1. NaBaBO3 (C2/m), holes: r2SCAN + spin-orbit coupling (remark: The holes are so heavy that they may hop rather than move in bands, which the calculation assumes) maximum S²σ/τ at 300 K 9.8 ×10¹⁰ W/(m K² s), maximum S²σ/τ at 600 K 18 ×10¹⁰ W/(m K² s), maximum S²σ/τ at 900 K 19 ×10¹⁰ W/(m K² s)
2. monoclinic ScSeS (C2/m, no. 12), holes: r2SCAN + spin-orbit coupling (remark: The undoped crystal's own electrons and holes change the coefficient by 10 μV/K or more up to 10¹⁹ per cm³ at 600 K and up to 10²⁰ at 900 K, and the second set's often at heavier doping and lower temperature too. Those values hang on the gap, and on giving electrons and holes the same relaxation time. r2SCAN usually makes a gap too narrow. HSE06 gives these bands a gap of 0.89 eV) maximum power factor divided by relaxation time at 300 K with a Seebeck coefficient magnitude of at least 100 μV/K 23 ×10¹⁰ W/(m K² s)
3. monoclinic Y2O2(O2) (C2/m, no. 12), holes: HSE06 + spin-orbit coupling maximum S²σ/τ at 300 K 24 ×10¹⁰ W/(m K² s), maximum S²σ/τ at 600 K 45 ×10¹⁰ W/(m K² s), maximum S²σ/τ at 900 K 54 ×10¹⁰ W/(m K² s)
4. monoclinic TlZrF5 (P21/c, no. 14), conduction electrons: r2SCAN + spin-orbit coupling maximum S²σ/τ at 300 K 11 ×10¹⁰ W/(m K² s), maximum S²σ/τ at 600 K 27 ×10¹⁰ W/(m K² s), maximum S²σ/τ at 900 K 37 ×10¹⁰ W/(m K² s)
5. hexagonal DyPdSb (P63mc, no. 186), holes: r2SCAN + spin-orbit coupling (remark: The undoped crystal's own electrons and holes change the coefficient by 10 μV/K or more up to 10²⁰ per cm³ at 300 K, up to 10²⁰ at 600 K and up to 10²⁰ at 900 K, and the second set's often at heavier doping and lower temperature too. Those values, of which some even have their sign reversed, hang on the overlap, and on giving electrons and holes the same relaxation time. In the DFT code and without spin-orbit coupling, HSE06 gives these bands no gap) maximum S²σ/τ at 300 K 1.2 ×10¹⁰ W/(m K² s), maximum S²σ/τ at 600 K 6.0 ×10¹⁰ W/(m K² s), maximum S²σ/τ at 900 K 14 ×10¹⁰ W/(m K² s)
6. Ca2Bi2O2Se3 (C2/m), electrons: HSE06 + spin-orbit coupling maximum S²σ/τ at 300 K 21 ×10¹⁰ W/(m K² s), maximum S²σ/τ at 600 K 50 ×10¹⁰ W/(m K² s), maximum S²σ/τ at 900 K 68 ×10¹⁰ W/(m K² s)
7. thortveitite-type indium disilicate, conduction electrons: HSE06 + spin-orbit coupling maximum S²σ/τ at 300 K 2.6 ×10¹⁰ W/(m K² s), maximum S²σ/τ at 600 K 7.1 ×10¹⁰ W/(m K² s), maximum S²σ/τ at 900 K 13 ×10¹⁰ W/(m K² s)
8. tr6-calcium digermanide, holes: r2SCAN + spin-orbit coupling (remark: The undoped crystal's own electrons and holes change the coefficient by 10 μV/K or more up to 10²⁰ per cm³ at 300 K, up to 10²⁰ at 600 K and up to 10²⁰ at 900 K, and the second set's often at heavier doping and lower temperature too. Those values, of which some even have their sign reversed, hang on the overlap, and on giving electrons and holes the same relaxation time. r2SCAN can close a real gap. HSE06 gives these bands no gap) maximum S²σ/τ at 900 K 5.2 ×10¹⁰ W/(m K² s)
9. weberite-type Y3TaO7 (C2221, no. 20), holes: HSE06 + spin-orbit coupling maximum S²σ/τ at 300 K 6.3 ×10¹⁰ W/(m K² s), maximum S²σ/τ at 600 K 16 ×10¹⁰ W/(m K² s), maximum S²σ/τ at 900 K 22 ×10¹⁰ W/(m K² s)
10. tetragonal InAlSb2 (P-4m2, no. 115), conduction electrons: HSE06 + spin-orbit coupling maximum S²σ/τ at 300 K 12 ×10¹⁰ W/(m K² s), maximum S²σ/τ at 600 K 48 ×10¹⁰ W/(m K² s), maximum S²σ/τ at 900 K 100 ×10¹⁰ W/(m K² s)
11. tetragonal Zr3SiO8 (I-42m, no. 121), conduction electrons: r2SCAN + spin-orbit coupling maximum S²σ/τ at 300 K 20 ×10¹⁰ W/(m K² s), maximum S²σ/τ at 600 K 28 ×10¹⁰ W/(m K² s), maximum S²σ/τ at 900 K 31 ×10¹⁰ W/(m K² s)
12. monoclinic Cu2MgSiTe3S (Cm, no. 8), conduction electrons: HSE06 + spin-orbit coupling maximum power factor divided by relaxation time at 300 K with a Seebeck coefficient magnitude of at least 100 μV/K 4.3 ×10¹⁰ W/(m K² s), maximum power factor divided by relaxation time at 600 K with a Seebeck coefficient magnitude of at least 100 μV/K 17 ×10¹⁰ W/(m K² s)